First-principles data

r²SCAN predicts that KGeTaO5 (Pna21) has a shear modulus of 47 GPa and a Young's modulus of 115 GPa.
r²SCAN predicts that the (010) surface of NaHgAsO4 (Cmcm) has a surface ionization energy of 7.2 eV.
r²SCAN predicts that monoclinic CaAl₄O₇ (C2/c, No. 15) has an elastic constant (C46) of 13.7 GPa.
r²SCAN predicts that hexagonal Ni₄SiB (P6̄, No. 174) has a volume of 10 Å³ per atom.